We ran RPBE+D3 on BiCdLi (P4/nmm, No. 129) and found that its unit-cell volume (6 atoms) is 145.8 Å³.

When PbCa3O4 (C2/m) is calculated with PBEsol, the unit-cell volume is 233.1 Å³, the number of formula units Z is 2 and the volume per atom is 14.57 Å³.